Computed values

| formula | symmetry | theory | lowest zone-center optical phonon frequency (negative if imaginary) [1/cm] |
|---|---|---|---|
| Ga6P2As3Sb | #115 | GFN1-xTB (tight binding) | 31.09 |